Computed values

Formula & Space group & Case & Theory & Remark & Result \\
\hline
Co4 Cu1 Lu5 & P4/mmm & - & HSE06 & - & density of states within about 0.2 eV of the Fermi level 0.522 states/eV per atom; spin polarisation near the Fermi level -5.00 %; largest spin moment on one atom 1.612 μB \\
Ca1 Co1 Sb2 & P4/nmm & - & r2SCAN & - & density of states within about 0.2 eV of the Fermi level 0.530 states/eV per atom; spin polarisation near the Fermi level 0.08 %; largest spin moment on one atom 0.981 μB \\
Au3 Sn1 & Pmmn & - & vdW-DF3-opt1 & - & density of states within about 0.2 eV of the Fermi level 0.248 states/eV per atom \\
Ni3Sn4 & P-3m1 & - & LDA & doubtful: the average over energy may be far from the value at the Fermi level itself, and can even change the other way & density of states within about 0.2 eV of the Fermi level 0.498 states/eV per atom \\
Ca1 N4 Sr1 & C2 & +2% [010] uniaxial strain, lateral dimensions fixed & optB88-vdW & - & density of states within about 0.2 eV of the Fermi level 0.464 states/eV per atom \\
Li1 Ni5 P1 & P4/mmm & - & PBEsol & - & density of states within about 0.2 eV of the Fermi level 1.079 states/eV per atom; spin polarisation near the Fermi level -21.55 %; largest spin moment on one atom 0.162 μB \\
Au2Ag6P & Immm & - & PBEsol & - & density of states within about 0.2 eV of the Fermi level 0.314 states/eV per atom; shear modulus (Hill average) 28.61 GPa; Young's modulus (Hill average) 79.98 GPa; Poisson's ratio (Hill average) 0.398; longitudinal speed of sound in a polycrystal 3.752 km/s; transverse speed of sound in a polycrystal 1.547 km/s \\
Al2 Co1 Fe4 & R3̄m & - & r2SCAN & - & density of states within about 0.2 eV of the Fermi level 0.633 states/eV per atom; spin polarisation near the Fermi level -37.16 %; largest spin moment on one atom 2.560 μB \\
Cu2Ru3O8 & C2/m & (100) surface, 4.7 Å film & r²SCAN+rVV10 & doubtful & density of states within about 0.2 eV of the Fermi level 0.440 states/eV per atom; largest spin moment on one atom 1.154 μB \\
Al1 Cu1 Ni2 & Pmmm & - & r2SCAN & - & density of states within about 0.2 eV of the Fermi level 0.340 states/eV per atom; mean Fermi velocity 5.488 10⁵ m/s; shear modulus (Hill average) 68.77 GPa; Young's modulus (Hill average) 183.5 GPa; Poisson's ratio (Hill average) 0.334; longitudinal speed of sound in a polycrystal 6.008 km/s \\
Ti6CSb & R-3 & - & r²SCAN+SOC & - & density of states within about 0.2 eV of the Fermi level 0.579 states/eV per atom \\
Au6 Ti1 Y2 & P6/mmm & - & HSE06 & doubtful & density of states within about 0.2 eV of the Fermi level 0.546 states/eV per atom \\